Crystal, Symmetry, Method, Volume [A^3/atom]
Os2TiGe, Fm-3m, r2SCAN meta-GGA, 14